Calculated properties

At the r²SCAN level, BaPdAl (Pbcm) shows an energy above hull of 34 meV/atom, a cohesive energy of 3.85 eV/atom, a states at Fermi level of 0.44 per eV per atom, an unenhanced Sommerfeld coefficient of 3.12 mJ/(mol K²) and a density of 5.97 g/cm³. At the r²SCAN level, NbPd2Au (Pmmn) shows an energy above hull of 15 meV/atom, a cohesive energy of 4.87 eV/atom, a states at Fermi level of 0.61 per eV per atom, an unenhanced Sommerfeld coefficient of 5.72 mJ/(mol K²), a density of 13.11 g/cm³ and a formation energy with spin-orbit coupling of -0.368 eV/atom. At the r²SCAN level, BaAu₂Ge (I4̄m2) shows an energy above hull of 8 meV/atom, a cohesive energy of 3.83 eV/atom, a states at Fermi level of 0.35 per eV per atom, an unenhanced Sommerfeld coefficient of 3.24 mJ/(mol K²), a density of 9.35 g/cm³ and a formation energy with spin-orbit coupling of -0.640 eV/atom. According to r²SCAN, Ca₂Ni₃PtGe₄ (P4̄m2) has an energy above hull of 18 meV/atom, a cohesive energy of 4.54 eV/atom, a states at Fermi level of 0.43 per eV per atom, an unenhanced Sommerfeld coefficient of 10.1 mJ/(mol K²) and a density of 7.41 g/cm³. At the r²SCAN level, InGa₂Sn (Cmcm) shows an energy above hull of 113 meV/atom, a cohesive energy of 2.72 eV/atom, a states at Fermi level of 0.40 per eV per atom, an unenhanced Sommerfeld coefficient of 3.76 mJ/(mol K²), a density of 6.73 g/cm³ and a formation energy with spin-orbit coupling of 0.114 eV/atom. At the r²SCAN level, Sr₃Pd₂Al₄ (C2/m) shows an energy above hull of 76 meV/atom, a cohesive energy of 3.62 eV/atom, a states at Fermi level of 0.55 per eV per atom, an unenhanced Sommerfeld coefficient of 11.70 mJ/(mol K²) and a density of 4.22 g/cm³. At the r²SCAN level, Ni₂GaAs (P2₁/c) shows an energy above hull of 26 meV/atom, a cohesive energy of 4.09 eV/atom, a states at Fermi level of 0.31 per eV per atom, an unenhanced Sommerfeld coefficient of 2.96 mJ/(mol K²) and a density of 8.11 g/cm³. Experimentally, WTe2 (Pmn21) has a density of 9.4 g/cm³ and a formation enthalpy of -38 kJ/mol (single crystal, 298.15 K, fluorine combustion calorimetry). At the r2SCAN+rVV10 level, tungsten(IV) telluride (WTe2) (C2/m) shows an energy above hull of 0.0 meV/atom, a cohesive energy of 4.58 eV/atom, a states at Fermi level of 0.15 per eV per atom, an unenhanced Sommerfeld coefficient of 1.05 mJ/(mol K²), a density of 9.21 g/cm³ and a formation energy with spin-orbit coupling of -0.096 eV/atom.